Computed values

Sr3TiSnO7 (No. 107); PET-OMat-S (machine-learned potential); cell volume: 336.4 Å³; number of atoms in the cell: 24
pyrite-type manganese diselenide; BLYP; cell volume: 277.9 Å³; number of formula units Z: 4
CuIn2PS2 (No. 119); PBE+D3(BJ); cell volume (12 atoms): 275.2 Å³
TiGeO4 (No. 65); r2SCAN; cell volume: 119.1 Å³; number of atoms in the cell: 12
SmPaO4 (No. 227); r2SCAN; cell volume (Z = 16): 1289 Å³; volume per atom: 13.43 Å³
La2Cr2O3Se2 (I4/mmm); HSE06 (remark: not the ground state); cell volume (Z = 2): 320.5 Å³
zinc-blende beryllium selenide; r2SCAN; cell volume (8 atoms): 137.6 Å³
CuZr3N4 (I4/mmm); HSE06; cell volume (Z = 2): 186.2 Å³